Simulation summary

Crystal & Symmetry & Theory & Result \\
\hline
Ca₂Au₃InAl₂Ga₂ & I2₁2₁2₁, orthorhombic & DFT-PBEsol & cell volume V 815.7 Å³; number of formula units Z 4; volume per atom 20.39 Å³ \\
CuHg₂GaTe₂SeS & P1, triclinic & PET-OMat-S (machine-learned potential) & cell volume V (Z = 1) 226.1 Å³ \\